Within r²SCAN, MgGeP2 (space group I-42d) is found to have a net spin moment of 0.00 Bohr magnetons per atom.